Calculated properties

crystal; space group; system; functional; remark; result
CdAlGaSe3Te; P1; +3% biaxial strain in the (100) plane, other dimensions held; LDA; -; "energy relative to the unstrained cell 13.56 meV/atom; mean in-plane stress, positive in tension 2.571 GPa"
CuFeO2; C2/m; +2.4% biaxial strain in the (001) plane, other dimensions held; GGA-PBEsol; doubtful; energy relative to the unstrained cell 6.834 meV/atom
tantalum phosphide; I4_1md; under uniaxial strain of -1.2% in the [001] direction; GGA-PBEsol; -; "energy relative to the unstrained cell 1.828 meV/atom; uniaxial stress, positive in tension -2.821 GPa"
Zn3Cd2In2S8; F222; -2.4% isotropic strain within the (001) plane; GGA-PBEsol; -; "energy relative to the unstrained cell 5.743 meV/atom; mean in-plane stress, positive in tension -1.751 GPa"